DFT results

We ran DFT (r2SCAN) on Y2NiSn2 in C2/m, monoclinic and found that its volume per atom is 23.2 Å3/atom.
When Hf2NbAg (110) in P4/mmm, tetragonal (4.8 Å film) is calculated with hybrid DFT (HSE06) (remark: doubtful: it includes the strain energy of another functional's geometry), the surface energy γ is 1.87 J m-2.
When RbLaSiS4 in Pnma, orthorhombic is calculated with r2SCAN+rVV10 shifted to the HSE06 gap, the index of refraction for a-polarized light (589 nm) is 2.20, the RI at 589 nm (along b) is 2.24 and the n (E ∥ c, λ = 589 nm) is 2.28.
When valence-band holes in MgGa2TiO6 in R3, rhombohedral is calculated with HSE06+SOC, the thermopower at 300 K for a doping level of 1e+18 cm⁻³ is 710 uV/K, the thermopower at 300 K for a doping level of 1e+19 cm⁻³ is 512 uV/K, the thermopower at 300 K for a doping level of 1e+20 cm⁻³ is 323 uV/K and the thermopower at 300 K for a doping level of 1e+21 cm⁻³ is 173 uV/K.
When Sc2Se3 in R-3, rhombohedral is calculated with r2SCAN+SOC (remark: The undoped crystal's own electrons and holes change the coefficient by 10 μV/K or more up to 10¹⁸ per cm³ at 900 K, and the second set's often at heavier doping and lower temperature too. Those values hang on the gap, and on giving electrons and holes the same relaxation time. r2SCAN usually makes a gap too narrow. HSE06 gives these bands a gap of 1.68 eV), the thermoelectric power of the undoped crystal at 600 K with density-of-states scattering is 923 uV/K and the thermoelectric power of the undoped crystal at 900 K with density-of-states scattering is 610 uV/K.
When Hf3C2O in P-3m1 is calculated with DFT (PBEsol), the lowest zone-center optical phonon frequency (negative if imaginary) is 93.17 1/cm.
When GdZn12 in I4/mmm, tetragonal is calculated with DFT (r2SCAN), the Gd 5d electron count per atom (filled states) is 3.4, the gadolinium 5d band centre (filled states only, Fermi level at zero) is -2.20 eV, the Gd 4f electron count per atom (filled states) is 7.0, the gadolinium 4f band centre (filled states only, Fermi level at zero) is -5.44 eV, the Zn 3d electron count per atom (filled states) is 10 and the zinc 3d band centre (filled states only, Fermi level at zero) is -7.79 eV.
When HfNiGa in P-62c is calculated with DFT (r2SCAN), the plasma frequency is 2.24 eV, the vF,rms is 3.03 ×10⁵ m/s, the ρλ is 33.2 ×10⁻¹⁶ Ω m², the lowest plasma frequency ωp is 0.87 eV, the Drude plasma energy (maximum over directions) is 3.67 eV and the electrical resistivity times electron mean free path (ρ·λ) for transport along the best axis is 13.1 ×10⁻¹⁶ Ω m².
We ran DFT (r2SCAN) on a-Si-B-O-N (cation ratio Si:B = 59:41, N/(N+O) = 0.25) (remark: a learned potential made the glass) and found that its static relative permittivity is 4.458.
We ran hybrid DFT (HSE06) on Ga on Zn's site next to a vacancy of O in InGaZnO4 in P2/m (an ordered alloy) and found that its pair binding energy (EF at the VBM, isolated defects minus complex) is -0.92 eV, its pair binding energy (EF at midgap, isolated defects minus complex) is -0.92 eV, its pair binding energy (EF at the CBM, isolated defects minus complex) is -0.24 eV and its pair binding energy (neutral pair from neutral constituents, isolated defects minus complex) is -0.24 eV.
When ScPdAuIn in F-43m, cubic is calculated with DFT (r2SCAN), the scandium 3d density of states at the Fermi energy per eV per scandium atom is 0.82, the palladium 4d density of states at the Fermi energy per eV per palladium atom is 0.24, the gold 5d density of states at the Fermi energy per eV per gold atom is 0.10, the indium 5s density of states at the Fermi energy per eV per indium atom is 0.043 and the indium 5p density of states at the Fermi energy per eV per indium atom is 0.48.
When In2Ga3P3As2 in R3m (+0.5% biaxial strain in the (11-20) plane) is calculated with HSE03, the calculated smallest direct gap is 0.682 eV, the energy difference ΔE with respect to the unstrained lattice is 0.564 meV atom⁻¹ and the half-trace of the in-plane stress tensor (compression negative) is 0.761 GPa.